DFT results

[r²SCAN+rVV10] C₁₅H₁₁N₃O₄S (P2₁): E_hull = 344 meV/atom, cohesive energy per atom = 5.11 eV per atom, crystallographic density Dx = 1.64 g/cm³
[r²SCAN+rVV10] TaTeBr₉ (P2₁/m): E_hull = 5 meV/atom, cohesive energy per atom = 2.95 eV per atom, crystallographic density Dx = 4.74 g/cm³, E_form (SOC) = -0.745 eV per atom
[r²SCAN+U+rVV10] PbMnCl4 (I41/amd): E_hull = 93 meV/atom, crystallographic density Dx = 3.77 g/cm³, E_form (SOC) = -1.363 eV per atom
[DFT-r2SCAN] K₂NaNbOF₅ (I4mm): E_hull = 30 meV/atom, cohesive energy per atom = 4.72 eV per atom, crystallographic density Dx = 3.30 g/cm³
[r²SCAN+rVV10] C₁₂H₂₀Cl₂PdS₂ (P1̄): E_hull = 63 meV/atom, cohesive energy per atom = 4.31 eV per atom, crystallographic density Dx = 1.93 g/cm³
[r²SCAN+rVV10] C10H6O2S2 (P21/c): E_hull = 273 meV/atom, cohesive energy per atom = 5.23 eV per atom, crystallographic density Dx = 1.67 g/cm³
[DFT-r2SCAN] TlZrF5 (P21/c): E_hull = 0.0 meV/atom, cohesive energy per atom = 5.23 eV per atom, crystallographic density Dx = 6.18 g/cm³, E_form (SOC) = -3.465 eV per atom [expt.: density = 6.12 g/cm³ (single crystal)]
[r²SCAN+U] MgFeGaO₄ (Imma): E_hull = 38 meV/atom, crystallographic density Dx = 4.78 g/cm³
[r²SCAN+U] MgFe₂SnO₆ (R3): E_hull = 36 meV/atom, crystallographic density Dx = 5.44 g/cm³, E_form (SOC) = -2.029 eV per atom
[r²SCAN+rVV10] C₁₄H₁₆F₂N₂O₃ (P1̄): E_hull = 259 meV/atom, cohesive energy per atom = 4.80 eV per atom, crystallographic density Dx = 1.52 g/cm³
[DFT-r2SCAN] NaTlTiF₆ (P312): E_hull = 22 meV/atom, cohesive energy per atom = 4.67 eV per atom, crystallographic density Dx = 4.09 g/cm³, E_form (SOC) = -3.188 eV per atom
[r²SCAN+U] Li₄FeHfO₆ (C2): E_hull = 38 meV/atom, crystallographic density Dx = 5.32 g/cm³, E_form (SOC) = -2.432 eV per atom
[r²SCAN+rVV10] SrCeBr₆ (C2/c): E_hull = 42 meV/atom, cohesive energy per atom = 3.86 eV per atom, crystallographic density Dx = 3.91 g/cm³
[r²SCAN+U+rVV10] In₂TiBr₂Cl₄ (C2/m): E_hull = 64 meV/atom, crystallographic density Dx = 3.98 g/cm³
[r²SCAN+rVV10] Li₂NpPuBr₈ (P1̄): E_hull = 71 meV/atom, cohesive energy per atom = 3.78 eV per atom, crystallographic density Dx = 5.16 g/cm³, E_form (SOC) = -1.773 eV per atom
[r²SCAN+rVV10] Na2CeSn3Se6 (C2/m): E_hull = 45 meV/atom, cohesive energy per atom = 3.81 eV per atom, crystallographic density Dx = 5.29 g/cm³, E_form (SOC) = -1.036 eV per atom
[DFT-r2SCAN] LiBa3NbO6 (R-3c): E_hull = 0.0 meV/atom, cohesive energy per atom = 5.77 eV per atom, crystallographic density Dx = 5.70 g/cm³
[r²SCAN+rVV10] C₁₄H₂₀BN (P2₁/m): E_hull = 148 meV/atom, cohesive energy per atom = 4.71 eV per atom, crystallographic density Dx = 1.27 g/cm³
[DFT-r2SCAN] germanium-III: E_hull = 177 meV/atom, cohesive energy per atom = 3.70 eV per atom, crystallographic density Dx = 5.77 g/cm³ [expt.: density = 5880 kg/m³ (γ, tP12, metastable, decompressed from high pressure); Ge (Fd-3m): cohesive energy = 3.9 eV per atom (sublimation energy)]
[r²SCAN+rVV10] K₂NaNpCl₆ (P2₁/c): E_hull = 41 meV/atom, cohesive energy per atom = 3.93 eV per atom, crystallographic density Dx = 3.21 g/cm³, E_form (SOC) = -2.326 eV per atom
[r²SCAN+rVV10] MnW₂Se₂S₄ (Pc): E_hull = 76 meV/atom, cohesive energy per atom = 4.98 eV per atom, crystallographic density Dx = 6.96 g/cm³, E_form (SOC) = -0.747 eV per atom
[DFT-r2SCAN] Mg2Cr3TiS8 (R-3m): E_hull = 27 meV/atom, cohesive energy per atom = 4.34 eV per atom, crystallographic density Dx = 3.15 g/cm³
[r²SCAN+rVV10] WMo₂Te₂Se₂S₂ (P3m1): E_hull = 70 meV/atom, cohesive energy per atom = 4.70 eV per atom, crystallographic density Dx = 7.19 g/cm³, E_form (SOC) = -0.577 eV per atom